formula  symmetry  method  nearest neighbours (Np–O) [Å]  nearest neighbours (Rb–O) [Å]
orthorhombic Rb₂Np₂O₇  Imma, no. 74  r²SCAN  1.83  2.75